[PET-OMat-S (machine-learned potential)] Ti4In2CN in P-3m1: cell volume = 119.4 Å³, number of formula units Z = 1, volume per atom = 14.92 Å³
[DFT (PBEsol)] Zn4SSe2Te in Cm: unit cell volume = 364.7 Å³, number of formula units Z = 2
[r2SCAN meta-GGA] Na2ZnBr4 in Cmmm: conventional cell volume (Z = 2) = 390.2 Å³, volume per atom = 27.87 Å³
[PET-OMAD-S (machine-learned potential)] HfPb2GeO8 in Cmm2: unit-cell volume = 298.6 Å³, number of formula units Z = 2